With r²SCAN, we obtain for the (31-1) surface of Y2Rh2In3 (space group C2/m) (ending in Rh over Y) a tensile surface stress averaged over directions of 1.2 N/m.

Calculations on the (001) face of C7Y4 (space group P2_1/c) (top layer Y, then Y) with r²SCAN yield a tensile surface stress averaged over directions of -0.9 N/m.

With r²SCAN, we obtain for the (100) face of Ni3P2 (space group C2/m) (top layer a half layer of Ni, then P) a tensile surface stress averaged over directions of -0.8 N/m.